First-principles data

We ran r2SCAN+rVV10 on orthorhombic PdAu5Ni4 [Cmmm, #65] and found that its volume of the unit cell (Z = 2) is 285.9 Å³.

We ran DFT-PBEsol on Sc2Zr2BiSb [I4mm] and found that its volume of the unit cell is 273.1 Å³, its number of formula units Z is 2 and its volume per atom is 22.76 Å³.